Calculated properties

HSE06 gives a neutral Ta monovacancy in KBaTa₂O₆ (space group Fm3̄m) (simulation box of 30 atoms) a density of states within about 0.4 eV of the Fermi level of 0.380 states/eV per atom.

r2SCAN gives Ca2Pd3GeSi4 (space group P-4m2) a mean Bader charge (Ca) of 1.41 e, a mean Bader charge (Pd) of -1.10 e, a mean Bader charge (Ge) of -0.27 e and a mean Bader charge (Si) of 0.19 e.